Computed values

TaFeP (space group Pnma) by DFT-HSE06 → calculated E_gap 0.00 eV